Crystal & Space group & Method & Result \\
\hline
Sr4LaAsSe4 & I4/m & r2SCAN+rVV10 & unit cell volume 604.8 Å³; number of atoms in the cell 20; volume per atom 30.24 Å³ \\
Fe3N2S & Cmc21 & r²SCAN & unit cell volume 314.4 Å³; number of atoms in the cell 24 \\
Rb$_3$SbSeTe$_3$ & R3m, no. 160 & LDA & unit cell volume (hexagonal axes, Z = 3) 881.5 Å³ \\
Ni$_4$Rh$_2$WNb & Cmmm, no. 65 & GGA-PBEsol & unit cell volume (Z = 2) 201.3 Å³ \\
InAl$_3$W$_4$O$_{16}$ & P$\bar{1}$, no. 2 & r²SCAN & unit cell volume (24 atoms) 255.5 Å³ \\
Ni$_2$Sc & Fd$\bar{3}$m, no. 227 & revPBE & unit cell volume (24 atoms) 337.9 Å³; volume per atom 14.08 Å³ \\
ZrHfO$_4$ & P$\bar{4}$m2, no. 115 & HSE & unit cell volume 66.60 Å³; number of atoms in the cell 6 \\
barium calcium mercury oxide (BaCaHg$_{2}$O$_{4}$) & P4/mmm, no. 123 & MACE-MPA-0 (machine-learned potential) & unit cell volume 136.4 Å³; number of formula units Z 1 \\